First-principles data

We ran r²SCAN on beta-NiZn [Pm-3m] and found that its formation energy relative to the convex hull is 11 meV atom⁻¹, its E$_{coh}$ per atom is 3.30 eV/atom, its total DOS at the Fermi energy is 0.39 per eV per atom, its band value of the electronic specific heat coefficient is 1.86 mJ/(mol K²) and its ρ is 8.90 g/cm^3.